Simulation summary

Zr2NI2 [P-3m1]
functional: rev-vdW-DF2
single-layer E_vac − E_VBM (E_vac − EF for a metal): 3.72 eV
areal magnetization of an isolated monolayer: 0 μB per nm²
computed Eg(monolayer) − Eg(bulk): 0.00 eV
vacuum-level shift from one side of a freestanding layer to the other: 0.00 eV